Calculated properties

Within r2SCAN, Ca4PdSn8 [Pmm2, #25] is found to have a density of states at the Fermi level of 0.50 per eV per atom.

Sr2NiPdN [P4/mmm] was studied in r2SCAN, where its formation energy from the elements equals -0.58 eV per atom.